{"compound": "Pt3CdIn5", "space_group": "P3m1", "method": "r2SCAN meta-GGA", "unit cell volume [Å³]": 196.7, "number of atoms in the cell": 9}
{"compound": "HfZr2Ge", "space_group": "P42/n", "method": "r2SCAN meta-GGA", "unit cell volume (Z = 8) [Å³]": 665.6}
{"compound": "La2NiAgZn", "space_group": "P21/m", "method": "r2SCAN+rVV10", "unit cell volume [Å³]": 230.6, "number of atoms in the cell": 10}
{"compound": "As4SO7", "space_group": "P-1", "method": "rev-vdW-DF2", "unit cell volume [Å³]": 395.9, "number of formula units Z": 2}
{"compound": "CuAg5As2S8", "space_group": "C2", "method": "SevenNet-0 (machine-learned potential)", "unit cell volume [Å³]": 718.6, "number of atoms in the cell": 32}
{"compound": "Y4Zr3O12", "space_group": "P-1", "method": "r2SCAN meta-GGA", "unit cell volume (19 atoms) [Å³]": 251.9}
{"compound": "Ba3Zn2Sb4", "space_group": "C2/m", "method": "r2SCAN+rVV10", "unit cell volume [Å³]": 571.9, "number of formula units Z": 2}
{"compound": "NaLi2Sb", "space_group": "Fm-3m", "method": "HSE12", "unit cell volume [Å³]": 312.2, "number of atoms in the cell": 16, "volume per atom [Å³]": 19.51}
{"compound": "GdBi2O4I", "space_group": "P4/mmm", "method": "r2SCAN meta-GGA", "unit cell volume [Å³]": 150.3, "number of atoms in the cell": 8}
{"compound": "SrCaMg3Ga", "space_group": "R3m", "method": "HSE03", "unit cell volume (hexagonal axes, Z = 3) [Å³]": 497.6}
{"compound": "Tl2Hg3S4", "space_group": "C2/c", "method": "DFT (PBE)", "remark": "it relaxed far from the starting structure", "unit cell volume [Å³]": 1067, "number of atoms in the cell": 36}
{"compound": "In2Ag3Sn2", "space_group": "C2/m", "method": "AM05", "unit cell volume (Z = 2) [Å³]": 301.2}
{"compound": "In2NP", "space_group": "R3m", "method": "r2SCAN meta-GGA", "unit cell volume (hexagonal axes, 12 atoms) [Å³]": 244.8}
{"compound": "Li3Mn(IO3)6", "space_group": "P-1", "method": "r2SCAN meta-GGA", "unit cell volume (28 atoms) [Å³]": 401.8}
{"compound": "Cs3CuCoO5", "space_group": "P-1", "method": "r2SCAN meta-GGA", "unit cell volume (Z = 2) [Å³]": 441.6}
{"compound": "ScInTe3", "space_group": "P3m1", "method": "PBE+D3(BJ)", "unit cell volume (Z = 1) [Å³]": 167.8}